DFT-r2SCAN run on Mg2Ru4IrSi3 in R3m, rhombohedral finished: magnetic moment = 0.00 μB/formula unit
DFT-HSE06 run on TeCr3O8 in Pm, monoclinic (remark: another spin order may be lower) finished: magnetic moment = 6.0 μB/formula unit
r²SCAN+rVV10 run on KSO4 in P-1, triclinic finished: magnetic moment = 0.00 μB/formula unit
DFT-r2SCAN run on InSn2I4Cl in I4/mcm, tetragonal finished: magnetic moment = 0.00 μB/formula unit
r²SCAN+rVV10 run on InPSe2S2 in P-1, triclinic finished: magnetic moment = 0.00 μB/formula unit
r²SCAN+rVV10 run on TiSnO4 in Cmmm finished: magnetic moment = 0.00 μB/formula unit
r²SCAN+rVV10 run on MoTeSe in P-3m1, trigonal finished: magnetic moment = 0.00 μB/formula unit
DFT-r2SCAN run on Fe4Rh3Ir in Pmmm, orthorhombic finished: magnetic moment = 17.62 μB/formula unit
DFT-r2SCAN run on Mg3MnSn2Br18 in P-1, triclinic (remark: another spin order may be lower) finished: magnetic moment = 3.00 μB/formula unit
RPBE run on L10 iron palladium finished: magnetic moment = 3.33 μB/formula unit
DFT-r2SCAN run on SrPt3 in Pm-3m finished: magnetic moment = 0.00 μB/formula unit
DFT-HSE06 run on BaGa2SnO6 in C2/m, monoclinic finished: magnetic moment = 0.00 μB/formula unit